First-principles data

DFT (PBEsol) run on LaPd5Ag2 in I4/mmm, no. 139 finished: cell volume (16 atoms) = 267.8 Å³